First-principles data

r2SCAN predicts that Hf2CoNi6 (space group C2/m) has a plasma frequency of 3.41 eV, a rms Fermi velocity of 2.71 ×10⁵ m/s, a resistivity times mean free path of 12.7 ×10⁻¹⁶ Ω m², a lowest plasma frequency of 3.21 eV, a highest plasma frequency of 3.69 eV and a resistivity times mean free path along best axis of 11.1 ×10⁻¹⁶ Ω m².
r2SCAN predicts that CuAuZn2 (space group Pmmn) has a plasma frequency of 8.56 eV, a rms Fermi velocity of 12.6 ×10⁵ m/s, a resistivity times mean free path of 8.70 ×10⁻¹⁶ Ω m², a lowest plasma frequency of 8.14 eV, a highest plasma frequency of 9.09 eV and a resistivity times mean free path along best axis of 7.83 ×10⁻¹⁶ Ω m².
r2SCAN gives Zr4Zn2S (space group C2/m) a plasma frequency of 3.04 eV, a rms Fermi velocity of 2.76 ×10⁵ m/s, a resistivity times mean free path of 15.8 ×10⁻¹⁶ Ω m², a lowest plasma frequency of 2.62 eV, a highest plasma frequency of 3.50 eV and a resistivity times mean free path along best axis of 12.4 ×10⁻¹⁶ Ω m².
r2SCAN predicts that MgPdAgZn (space group F-43m) has a plasma frequency of 8.65 eV, a rms Fermi velocity of 12.1 ×10⁵ m/s and a resistivity times mean free path of 8.05 ×10⁻¹⁶ Ω m².
r2SCAN gives YIr2GaB (space group Cmcm) a plasma frequency of 3.61 eV, a rms Fermi velocity of 4.73 ×10⁵ m/s, a resistivity times mean free path of 19.1 ×10⁻¹⁶ Ω m², a lowest plasma frequency of 2.92 eV, a highest plasma frequency of 4.02 eV and a resistivity times mean free path along best axis of 14.8 ×10⁻¹⁶ Ω m².
r2SCAN gives MnFe2Ir (space group P4/mmm) a plasma frequency of 3.89 eV, a rms Fermi velocity of 3.94 ×10⁵ m/s, a resistivity times mean free path of 14.0 ×10⁻¹⁶ Ω m², a lowest plasma frequency of 3.64 eV, a highest plasma frequency of 4.01 eV and a resistivity times mean free path along best axis of 13.3 ×10⁻¹⁶ Ω m².
r2SCAN predicts that Pd2Cu2Au3 (space group C2/m) has a plasma frequency of 5.82 eV, a rms Fermi velocity of 8.11 ×10⁵ m/s, a resistivity times mean free path of 12.7 ×10⁻¹⁶ Ω m², a lowest plasma frequency of 5.35 eV, a highest plasma frequency of 6.55 eV and a resistivity times mean free path along best axis of 10.9 ×10⁻¹⁶ Ω m².
r2SCAN predicts that LaCu5 (space group F-43m) has a plasma frequency of 3.78 eV, a rms Fermi velocity of 4.65 ×10⁵ m/s and a resistivity times mean free path of 17.2 ×10⁻¹⁶ Ω m².
r2SCAN gives ordered Zr0.5Ti1.5Sb (space group Pmc2_1) a plasma frequency of 1.99 eV, a rms Fermi velocity of 2.46 ×10⁵ m/s, a resistivity times mean free path of 32.7 ×10⁻¹⁶ Ω m², a lowest plasma frequency of 1.72 eV, a highest plasma frequency of 2.41 eV and a resistivity times mean free path along best axis of 24.4 ×10⁻¹⁶ Ω m².
r2SCAN+rVV10 predicts that Ba2AgZrSe5 (space group Cmc21) has a plasma frequency of 1.52 eV, a rms Fermi velocity of 2.55 ×10⁵ m/s, a resistivity times mean free path of 56.5 ×10⁻¹⁶ Ω m², a lowest plasma frequency of 0.55 eV, a highest plasma frequency of 2.02 eV and a resistivity times mean free path along best axis of 33.7 ×10⁻¹⁶ Ω m².
r2SCAN predicts that Sc2B3C (space group Pmm2) has a plasma frequency of 5.13 eV, a rms Fermi velocity of 6.63 ×10⁵ m/s, a resistivity times mean free path of 12.7 ×10⁻¹⁶ Ω m², a lowest plasma frequency of 4.79 eV, a highest plasma frequency of 5.64 eV and a resistivity times mean free path along best axis of 10.4 ×10⁻¹⁶ Ω m².
r2SCAN+rVV10 gives La3Se5 (space group P63/mcm) a plasma frequency of 2.98 eV, a rms Fermi velocity of 12.5 ×10⁵ m/s, a resistivity times mean free path of 68.9 ×10⁻¹⁶ Ω m², a lowest plasma frequency of 0.18 eV, a highest plasma frequency of 5.16 eV and a resistivity times mean free path along best axis of 23.0 ×10⁻¹⁶ Ω m².
r2SCAN gives La2Pd2In (space group Cmmm) a plasma frequency of 3.50 eV, a rms Fermi velocity of 4.39 ×10⁵ m/s, a resistivity times mean free path of 19.7 ×10⁻¹⁶ Ω m², a lowest plasma frequency of 2.84 eV, a highest plasma frequency of 4.11 eV and a resistivity times mean free path along best axis of 15.7 ×10⁻¹⁶ Ω m².
r2SCAN gives Nb6InSi (space group Pm-3) a plasma frequency of 3.92 eV, a rms Fermi velocity of 2.84 ×10⁵ m/s and a resistivity times mean free path of 10.1 ×10⁻¹⁶ Ω m².
r2SCAN gives TmNi3Ga2 (space group P6/mmm) a plasma frequency of 4.19 eV, a rms Fermi velocity of 4.73 ×10⁵ m/s, a resistivity times mean free path of 14.6 ×10⁻¹⁶ Ω m², a lowest plasma frequency of 2.20 eV, a highest plasma frequency of 6.56 eV and a resistivity times mean free path along best axis of 6.40 ×10⁻¹⁶ Ω m².
r2SCAN predicts that Ta3Mo2Pt (space group P4/mmm) has a plasma frequency of 4.58 eV, a rms Fermi velocity of 4.91 ×10⁵ m/s, a resistivity times mean free path of 12.3 ×10⁻¹⁶ Ω m², a lowest plasma frequency of 4.47 eV, a highest plasma frequency of 4.80 eV and a resistivity times mean free path along best axis of 12.0 ×10⁻¹⁶ Ω m².